DFT results

Crystal, Space group, Case, Functional, Remark, Result
K₂BeGeTe₄, "I4̄, no. 82", -, PET-OMat-S (machine-learned potential), -, G_H 5.88 GPa; Hill Young's modulus E_H 16.05 GPa; second-order elastic constant C11 44.35 GPa; second-order elastic constant C12 15.84 GPa; second-order elastic constant C13 14.19 GPa; second-order elastic constant C33 19.38 GPa
La4O4Se3, Amm2, -, r2SCAN meta-GGA, -, "lattice thermal conductivity κ_a at 300 K from r2SCAN BTE calculations 4.56 W/(m K); r2SCAN lattice thermal conductivity κ_L in the b direction at 300 K from the phonon Boltzmann equation 5.78 W/(m K); κ_L along c at 300 K (r2SCAN-BTE) 2.75 W/(m K); phonon mean free path at 50% cumulative lattice thermal conductivity at 300 K (BTE, r2SCAN) 23.1 nm; κ_L (avg., isotopically pure, 300 K, r2SCAN-BTE) 4.41 W/(m K); Γ_4ph/Γ_total of heat-carrying phonons at 300 K (r2SCAN, BTE) 6.4 %"
SrGaO(BO₃), "Pccn, no. 56", -, r2SCAN meta-GGA, -, hydrostatic pressure coefficient of the energy gap 33.3 meV/GPa; calculated band gap volume deformation potential -2.29 eV; calculated slope of the minimum direct gap vs. ln(V/V_0) -2.29 eV; modulus of hydrostatic compression 68.8 GPa
Li₂ZnTi₃O₈, "P2₁3, no. 198", "+1.6% equibiaxial strain in (001), other strain components zero", rigid-ion Morse (force field), -, total energy per atom referenced to zero strain 4.822 meV per atom; average in-plane stress (σ_xx + σ_yy)/2 (tensile > 0) 4.357 GPa
Ca₂(PO₄)Cl, "Pbcm, no. 57", -, r2SCAN meta-GGA, -, bulk modulus K 73 GPa
AgGaCr₂O₈, "P3̄, no. 147", -, r2SCAN meta-GGA, has imaginary modes, most negative phonon frequency -89 1/cm; maximum phonon wavenumber 1042 1/cm; highest zone-centre LO frequency 1041 1/cm
CuCoCrO₄, "P4₁22, no. 91", at 600 kelvin, r²SCAN+U, -, phonon frequency at which cumulative κ_lat reaches 50% of the total 63 1/cm; phonon frequency at which cumulative κ_lat reaches 90% of the total 302 1/cm
YCl3·6H2O, P2/c, -, r²SCAN+rVV10, -, avg. Bader vol. (Y) 12.4 Å³; avg. Bader vol. (O) 16.9 Å³; avg. Bader vol. (H) 2.0 Å³; avg. Bader vol. (Cl) 32.2 Å³
Ba₄Mn₃O₁₀, "Cmce, no. 64", -, r²SCAN+U, -, electron occupation of the 5p subshell per barium atom 5.9; occupied Ba 5p band center relative to the valence band maximum -10.57 eV; electron occupation of the 3d subshell per manganese atom 4.8; occupied Mn 3d band center relative to the valence band maximum -3.58 eV; electron occupation of the 2p subshell per oxygen atom 5.1; occupied O 2p band center relative to the valence band maximum -2.05 eV
Ag(100)/AlN(101̄0), -, -, r²SCAN+rVV10, this method failed a lab check: work of separation, ideal work of separation 1.47 J m⁻²
La₆Sb₃As₂P, "C2/m, no. 12", -, r²SCAN+rVV10, -, reflectivity for light of wavelength 450 nm 37 %; reflectivity for light of wavelength 550 nm 31 %; reflectivity for light of wavelength 633 nm 33 %; reflectivity for light of wavelength 650 nm 34 %
WSi₃O₈, "C222, no. 21", -, rev-vdW-DF2, doubtful: it includes the strain energy of another functional's geometry, E_form -2.33 eV per atom
C12H12AgNO3S, P21, -, HSE06 hybrid DFT, -, calculated lowest direct bandgap 3.90 eV; bandgap calculated with spin–orbit coupling (SOC) 3.85 eV
Y₂MnCrO₆, "P2₁/c, no. 14", at 300 kelvin, r²SCAN+U, -, frequency below which phonons contribute 50% of κ_L in 100 nm grains 92 1/cm; frequency below which phonons contribute 90% of κ_L in 100 nm grains 303 1/cm
ZrTiB₂, "P2₁/c, no. 14", -, r2SCAN meta-GGA, -, mean bond length between the Zr site and its 7 nearest neighbours 2.520 angstrom
BaAgMgF₇, "P2₁/c, no. 14", -, r2SCAN meta-GGA, -, magnetic moment 0.00 μ_B/atom
Sc₅GaAl₂, "I4/mcm, no. 140", -, r2SCAN meta-GGA, -, number of electrons outside the atoms per formula unit 0.22
PdZrF₆, "Fm3̄m, no. 225", -, r2SCAN meta-GGA, -, spacing between the uppermost valence band and the next one of like spin 0.01 eV
MgAs2, I4122, -, r²SCAN + spin-orbit coupling, -, undoped electrical conductivity over relaxation time along the a axis at 600 K 2.3e-05 ×10¹⁸ per Ω m s; undoped electrical conductivity over relaxation time along the a axis at 900 K 0.0021 ×10¹⁸ per Ω m s; undoped electrical conductivity over relaxation time along the c axis at 600 K 4.5e-05 ×10¹⁸ per Ω m s; undoped electrical conductivity over relaxation time along the c axis at 900 K 0.0036 ×10¹⁸ per Ω m s
TiNiSi-type MnCoSi, -, "double counting: fixed, bands: r2scan, kelvin: 600", r²SCAN+DMFT at 600 K with a fixed double counting, -, "spectral weight on magnetic ions normalised to the total at the poorer edge of the DMFT energy gap, assigned 0 if there is no gap or a broad band sets it 0.00 %"
Er₂(SO₄)₃, "Pbcn, no. 60", -, HSE06 hybrid DFT, 4f levels left out, calculated lowest direct bandgap 7.82 eV
AgMg₂AlSe₄, "I4̄2m, no. 121", -, r²SCAN+rVV10, without LO-TO splitting, highest Γ-point phonon frequency 360 1/cm
Sc₂Br₃Cl, "C2/m, no. 12", -, r²SCAN+rVV10, -, magnetic moment 0.00 μ_B/atom
Y₃AlGe₂, "Pnma, no. 62", -, r2SCAN meta-GGA, -, DOS at E_F 0.45 per eV per atom
C₈H₁₄N₂O₅, "Cc, no. 9", -, r²SCAN+rVV10, -, electron occupation of the 2p subshell per nitrogen atom 3.9; occupied N 2p band center relative to the valence band maximum -5.12 eV
Ba₇Sn₃O₂, "Cmmm, no. 65", -, HSE06 hybrid DFT, -, calculated bandgap 0.00 eV
chalcopyrite CuAlSe2, I-42d, Al on Se's site, r²SCAN with HSE06 band edges, -, zero-phonon line (ZPL) for electron capture at q = +1 1.19 eV; relaxation energy for electron capture in charge state +1 0.19 eV; mean phonon energy of the q → q − 1 electron-capture transition with q = +1 28 meV; lower bound on the electron–phonon coupling strength (Huang–Rhys S) for electron capture at defect charge +1 6.9; classical ΔE_b for nonradiative electron capture at charge +1 1.31 eV; photoluminescence peak energy for radiative recombination of a conduction-band electron with the defect in charge state +1 1.00 eV
IrP₂ (iridium diphosphide), "P2₁/c, no. 14", -, r2SCAN meta-GGA, -, avg. Bader vol. (Ir) 16.5 Å³; avg. Bader vol. (P) 14.7 Å³
La₂GeS, "R3̄m, no. 166", -, r²SCAN+rVV10, -, "ε″ (interband, 3 eV) 7.3; ε″ (interband, 5 eV) 7.2"
BaPo (barium polonide), "Fm3̄m, no. 225", (100) slab, r²SCAN+rVV10, -, surface electron affinity χ from a semilocal functional 2.77 eV; surface semilocal IP 4.41 eV
CaYPd₄In₂, "P6̄m2, no. 187", "(0001) slab, top layer half a plane of Ca, then Pd", r2SCAN meta-GGA, -, WF 2.50 eV
CaTe₂O₅, "Pbcn, no. 60", -, r2SCAN meta-GGA, -, vibrational free energy at 50 K 59 meV per atom; vibrational free energy at 100 K 56 meV per atom; vibrational free energy at 200 K 43 meV per atom; vibrational free energy at 298 K 21 meV per atom; vibrational free energy at 600 K -83 meV per atom; vibrational free energy at 1000 K -277 meV per atom